Computed values

Crystal  Space group  Method  Absorption cross section per unit volume of a small sphere in water from 400 to 700 nm [μm²/μm³]  Absorption cross section per unit volume of a small sphere in water from 700 to 1350 nm [μm²/μm³]
Ta6Nb5Rh  Immm  r2SCAN meta-GGA  14  3.8